Computed values

| Crystal | Space group | Method | Remark | Result |
|---|---|---|---|---|
| GaIn₂P₂As | #119 | PBE | - | cell volume 306.1 Å³; number of atoms in the cell 12 |
| HgHfSe₂ | #166 | PET-OMAD-S (machine-learned potential) | - | cell volume (hexagonal axes) 340.2 Å³; number of formula units Z 3; volume per atom 28.35 Å³ |
| Ge₅P₆ | #12 | HSE06 | - | cell volume (Z = 4) 1123 Å³ |
| SnAgSb | #216 | PBEsol | - | cell volume (12 atoms) 305.4 Å³ |
| SrPt3Tl2 | P6/mmm | TM | - | cell volume 127.8 Å³; number of atoms in the cell 6 |
| HfTiZrS₆ | #8 | MACE-MPA-0+D3(BJ) (machine-learned potential) | - | cell volume (Z = 2) 377.3 Å³ |
| MgLiBi | F-43m | PBEsol | - | cell volume (12 atoms) 271.2 Å³ |
| H₂As₂ZrO₆ | #164 | HSE06+D3 | - | cell volume 153.5 Å³; number of atoms in the cell 11 |
| elemental bromine | #14 | PET-MAD-S 1.6+D3(BJ) (machine-learned potential) | doubtful: it relaxed to a cell whose proportions differ from the given one's by over 8% | cell volume (4 atoms) 128.4 Å³ |
| Pt₇Ti | #139 | r2SCAN | - | cell volume 242.8 Å³; number of formula units Z 2 |
| ArTl2PdF6 | I4/mmm | r2SCAN | - | cell volume (20 atoms) 404.0 Å³; volume per atom 20.20 Å³ |
| β-TaNO | #14 | r2SCAN | - | cell volume 128.6 Å³; number of formula units Z 4 |
| AlTi₃Ag₃Co | #21 | MACE-MPA-0 (machine-learned potential) | doubtful: it relaxed to a cell whose proportions differ from the given one's by over 8% | cell volume (16 atoms) 256.8 Å³ |
| ordered Hf₀.₅Zr₀.₅N | #2 | PBEsol | - | cell volume (8 atoms) 92.54 Å³ |
| BaPdBi | P-6m2 | r2SCAN | - | cell volume (3 atoms) 95.34 Å³ |
| MgSiN2 | R3m | LDA | - | cell volume (hexagonal axes) 127.9 Å³; number of formula units Z 3 |
| MoSSe | #187 | GFN1-xTB (tight binding) | doubtful: it relaxed to a cell whose proportions differ from the given one's by over 8% | cell volume (6 atoms) 113.9 Å³ |
| BiPb₂ScO₆ | #25 | MACE-MPA-0+D3(BJ) (machine-learned potential) | - | cell volume 148.8 Å³; number of atoms in the cell 10 |
| B2 MnNi | - | PBEsol | - | cell volume 23.61 Å³; number of formula units Z 1 |
| NiBa₃Te₄ | #63 | r2SCAN | - | cell volume (Z = 16) 4954 Å³ |
| orthorhombic gadolinium manganite | - | r2SCAN+U+rVV10 | - | cell volume 230.8 Å³; number of atoms in the cell 20 |
| Zn₃RuCa₂ | #166 | r2SCAN+D3(BJ) | - | cell volume (hexagonal axes, Z = 3) 326.9 Å³ |
| GaBPSb | I212121 | PET-OMat-S+D3(BJ) (machine-learned potential) | - | cell volume (Z = 4) 299.1 Å³ |
| Al₅Pt₃Sr₂ | #72 | r2SCAN | - | cell volume 791.6 Å³; number of formula units Z 4; volume per atom 19.79 Å³ |